DFT results

BEEF-vdW run on Pd-Sn compound Pd3Sn (space group Pm-3m, no. 221) finished: cell volume V = 67.56 Å³, number of formula units Z = 1, volume per atom = 16.89 Å³
r2SCAN meta-GGA run on Ta-Rh compound TaRh3 (space group P63/mmc, no. 194) finished: cell volume V (8 atoms) = 115.4 Å³